{"compound": "amorphous Co–P (81 at.% Co and 19 at.% P)", "method": "DFT-r2SCAN", "remark": "a learned potential made the glass", "mass per unit volume [g/cm3]": 8.163, "formation energy E_f [eV per atom]": -0.084}
{"compound": "CdZn2SSe2", "space_group": "I-4m2", "system": "neutral Zn-on-Cd antisite, 30-atom cell", "method": "DFT-HSE06", "calculated width of the largest electronic gap close to E_F [eV]": 2.173, "calculated highest occupied to lowest unoccupied eigenvalue gap [eV]": 2.173}
{"compound": "Al2CuMo", "space_group": "P4/mmm", "method": "WC", "V/N [Å^3/atom]": 14.1}
{"compound": "C2Ca5Se", "space_group": "Cm", "method": "DFT-r2SCAN", "E above hull [meV/atom]": 91, "cohesive energy (E_coh) [eV per atom]": 4.13, "crystal density [g/cm3]": 2.16}
{"compound": "SrF2(111) (Fm-3m)/InP(111)B (F-43m) heterojunction, coincidence cell 2", "method": "r2SCAN+rVV10 with HSE06 band edges", "valence-band edge of the film above that of the substrate [eV]": -3.25, "conduction-band edge of the film above that of the substrate [eV]": 4.44, "measured": "the interface of SrF2 with InP: valence band offset 6.4 eV (in size, (001) face, photoemission), conduction band offset 3.46 eV (in size, (001) face, photoemission)"}
{"compound": "MgO(100) (Fm-3m)/4H SiC(10-10) heterojunction", "method": "r2SCAN+rVV10 with HSE06 band edges", "valence-band edge of the film above that of the substrate [eV]": -1.83, "conduction-band edge of the film above that of the substrate [eV]": 1.72}
{"compound": "C20H10Cl2N2", "space_group": "C2/c", "method": "r2SCAN+rVV10", "V/N [Å^3/atom]": 10.6}
{"compound": "AuSrTe3Y", "space_group": "P21/m", "method": "r2SCAN+rVV10", "ΔE_f [eV per atom]": -1.38}